Calculations on a substitutional F impurity at the O site in MgSeO3 [Pnma] (on the 8d position, fractional coordinates 0.18, 0.08, 0.36) with r2SCAN with HSE06 band edges yield a spectral width of the emission at T = 300 K (e⁻ capture, initial q = +1) of 0.78 eV.
Calculations on a substitutional W impurity at the Al site in alpha-Al2O3 with DD-RSH-CAM yield a spectral width of the emission at T = 300 K (h⁺ capture, initial q = 0) of 0.81 eV.
With hybrid DFT (HSE06), we obtain for a substitutional Nb impurity at the Ti site in monoclinic Ba2TiO4 a spectral width of the emission at T = 300 K (h⁺ capture, initial q = 0) of 0.77 eV.
Calculations on a substitutional Cr impurity at the C site in 4H-SiC (2a site at (0, 0, 0.19)) with r2SCAN with HSE06 band edges (remark: further charges may be stable) yield a spectral width of the emission at T = 300 K (h⁺ capture, initial q = 0) of 0.46 eV.
With r2SCAN with HSE06 band edges, we obtain for a substitutional B impurity at the Si site in kyanite (Al2SiO5) [P-1] (2i site at (0.21, 0.7, 0.07)) (remark: further charges may be stable) a spectral width of the emission at T = 300 K (e⁻ capture, initial q = 0) of 0.93 eV.
Calculations on a missing O atom in Bi2Si3O9 [P6_3/m] (6h site at (0.06, 0.81, 0.25)) with r2SCAN with HSE06 band edges (remark: further charges may be stable) yield a spectral width of the emission at T = 300 K (e⁻ capture, initial q = +2) of 0.75 eV.
Calculations on Nb on Hf's site in CuInHfS4 [Imma] with r2SCAN with HSE06 band edges yield a spectral width of the emission at T = 300 K (h⁺ capture, initial q = 0) of 0.25 eV.
With r2SCAN with HSE06 band edges, we obtain for a substitutional vanadium impurity at the Tc site in scheelite-type KTcO4 [I4_1/a] a spectral width of the emission at T = 300 K (e⁻ capture, initial q = +1) of 0.73 eV.
Calculations on a substitutional N impurity at the O site in Ba2(BO3)Br [P-3m1] with r2SCAN with HSE06 band edges yield a spectral width of the emission at T = 300 K (h⁺ capture, initial q = -1) of 0.69 eV.
With r2SCAN with HSE06 band edges, we obtain for a substitutional Al impurity at the Ge site in Sr2GeO4 [Pna2_1] (4a site at (0.24, 0.72, 0.49)) a spectral width of the emission at T = 300 K (e⁻ capture, initial q = 0) of 0.72 eV.
With r2SCAN with HSE06 band edges, we obtain for a substitutional Cl impurity at the O site in Ga(IO3)3 [P6_3] (6c site (0.05, 0.22, 0.89)) a spectral width of the emission at T = 300 K (h⁺ capture, initial q = 0) of 0.69 eV.
With r2SCAN+rVV10 with HSE06 band edges, we obtain for a substitutional N impurity at the C site in C22H14 [P2_1] (2a site at (0.4, 0.46, 0.58)) a spectral width of the emission at T = 300 K (e⁻ capture, initial q = +1) of 0.35 eV.